DFT results

PET-OMat-S (machine-learned potential) run on Y8IrZn2 (C2/m), (110) surface, 9.6 Å film finished: surface energy = 0.9 J/m²
r2SCAN run on W2UK2O10(013) (Pnma) finished: surface energy = 0.4 J/m²
r2SCAN run on C14 Zn2Ti(0001) (P63/mmc) finished: surface energy = 1.8 J/m²
r2SCAN run on YInO3 (R-3), (10-14) surface finished: surface energy = 1.4 J/m²
PET-OMAD-S (machine-learned potential) run on InPtMg2Sr(100) (I4mm), slab thickness = 10.9 Å finished: surface energy = 0.8 J/m²
r2SCAN run on Cu17AlP9 (I-4m2), (100) surface finished: surface energy = 0.8 J/m²
HSE06 run on Y2Pt6Si (C2/m), (110) surface, 9.5 Å film (remark: doubtful: it includes the strain energy of another functional's geometry) finished: surface energy = 1.9 J/m²
PBEsol+D3 run on Ca5Se4Te(001) (I4/m), slab thickness = 9.0 Å (remark: doubtful: it includes the strain energy of another functional's geometry) finished: surface energy = 0.6 J/m²